Calculated properties

Q: What does r2SCAN+DMFT at 600 K with a fixed double counting, paramagnetic give for Nb3CrGaN (P213, No. 198) (double counting: fixed, bands: r2scan, kelvin: 600)?
A: The DMFT bandgap Eg in the PM phase is 0.0 eV, the long-time local moment from DMFT is 1.78 μB and the DMFT instantaneous local magnetic moment is 2.7 μB.

Q: What does PBEsol+DMFT at 600 K with a fixed double counting, paramagnetic give for NiPd2Cu (P4/mmm, No. 123) (double counting: fixed, bands: pbesol, kelvin: 600)?
A: The DMFT bandgap Eg in the PM phase is 0.0 eV, the mass enhancement m*/m from DFT+DMFT is 1.96, the Sommerfeld constant per formula unit calculated within DMFT is 26.2 mJ/(mol K²), the largest long-lived local moment of the paramagnet along a single axis from dynamical mean-field theory is 0.59 μB and the largest equal-time local moment along one axis in DMFT is 1.06 μB.

Q: What does r2SCAN+DMFT at 600 K with a fixed double counting, paramagnetic give for Mn2PdB (Cmcm, No. 63) (double counting: fixed, bands: r2scan, kelvin: 600)?
A: The DMFT bandgap Eg in the PM phase is 0.0 eV, the largest long-lived local moment of the paramagnet along a single axis from dynamical mean-field theory is 1.10 μB and the largest equal-time local moment along one axis in DMFT is 2.28 μB.

Q: What does r2SCAN+DMFT at 600 K with a fixed double counting, paramagnetic give for Co4Sn (I4/m, No. 87) (double counting: fixed, bands: r2scan, kelvin: 600)?
A: The DMFT bandgap Eg in the PM phase is 0.0 eV, the largest long-lived local moment of the paramagnet along a single axis from dynamical mean-field theory is 0.52 μB and the largest equal-time local moment along one axis in DMFT is 1.50 μB.

Task: estimate the r2SCAN+DMFT at 600 K with a fixed double counting, paramagnetic result for Co3Si (Cmcm, No. 63) (double counting: fixed, bands: r2scan, kelvin: 600).
Answer: DMFT bandgap Eg in the PM phase 0.0 eV
In the lab, Co3Si (phase not stated) shows a band gap of 0 eV (metallic, no gap).

Task: estimate the r2SCAN+DMFT at 600 K, paramagnetic result for TlNiO3 (Pnma, No. 62) (double counting: following, bands: r2scan, kelvin: 600).
Answer: DMFT bandgap Eg in the PM phase 0.0 eV, largest long-lived local moment of the paramagnet along a single axis from dynamical mean-field theory 0.60 μB and largest equal-time local moment along one axis in DMFT 1.37 μB

Task: estimate the r2SCAN+DMFT at 600 K with a fixed double counting, paramagnetic result for FeRhAl2 (P4/mmm, No. 123) (double counting: fixed, bands: r2scan, kelvin: 600).
Answer: DMFT bandgap Eg in the PM phase 0.0 eV

Task: estimate the PBEsol+DMFT at 600 K with a fixed double counting, paramagnetic result for FeCoSi (Pnma).
Answer: DMFT bandgap Eg in the PM phase 0.0 eV, mass enhancement m*/m from DFT+DMFT 2.50, Sommerfeld constant per formula unit calculated within DMFT 37.9 mJ/(mol K²), largest equal-time local moment along one axis in DMFT 2.06 μB and largest long-lived local moment of the paramagnet along a single axis from dynamical mean-field theory 1.29 μB